Simulation summary

PdCuIn4 (space group P4/mmm)
functional: r²SCAN
average volume per atom: 21.3 Å³ per atom

fcc Ir (space group Fm-3m), Y substituting for Ir, 1 in 27
functional: GGA-PBEsol
length of lattice vector a: 3.855 Å
average bond length at the dopant site (12 nearest neighbors): 2.752 Å
volumetric strain based on volume per atom: 1.938 %

GaAl2As3 (space group Cc), As vacancy (VAs), Wyckoff site 4a, x = 0.37, y = 0.42, z = 0.12
functional: r²SCAN with HSE06 band edges
remark: further charges may be stable
unpaired-spin count for q = +3: 0.00
unpaired-spin count for q = +1: 0.00
unpaired-spin count for q = 0: 1
unpaired-spin count for q = -1: 0.00
unpaired-spin count for q = -2: 1
unpaired-spin count for q = -3: 0.00

K2Zr(C2O4)3·2H2O (space group C2/c)
functional: r²SCAN+rVV10
electron effective mass along [001]: 1.7 m_e

Sr3TiAl2O9 (space group P-3m1)
functional: LDA
remark: doubtful: it includes the strain energy of another functional's geometry
heat of formation: -3.22 eV per atom

LiYb2InGe2 (space group Pnma)
functional: r²SCAN
Yb 5d PDOS per atom integrated over occupied states: 1.8
centre of gravity of the occupied Yb 5d states with respect to the Fermi energy: -3.88 eV
Yb 4f PDOS per atom integrated over occupied states: 13.8
centre of gravity of the occupied Yb 4f states with respect to the Fermi energy: -0.33 eV
In 5s PDOS per atom integrated over occupied states: 0.9
centre of gravity of the occupied In 5s states with respect to the Fermi energy: -6.81 eV

BeZn3S4 (space group P-43m)
functional: ωB97X
calculated energy gap: 8.70 eV

Rb2PdCl2F4 (space group I4/mmm)
functional: HSE
calculated energy gap: 2.87 eV